Computed values

According to vdW-DF-C09, AlB3N4 [No. 8] (+0.8% [100] uniaxial strain) has a volume of 8.6 Å^3/atom.
According to DFT (r2SCAN), Rb3LiCd2H8 [P-3m1] has an electron effective mass m* of 0.55 m_0.
According to r2SCAN+rVV10, GdFe(CN)6·4H2O [No. 63] (remark: without LO-TO splitting) has an ω_max(Γ) of 3750 1/cm.
According to DFT (r2SCAN), ZnC4O4·2H2O [C2/c] has a principal EFG component Vzz at the Zn site of 3.62 ×10²¹ V/m², an electric field gradient asymmetry η at the zinc nucleus of 0.87, a Zn NQCC (absolute value) of 10.7 MHz and a max. NQR freq. (Zn) of 2.89 MHz.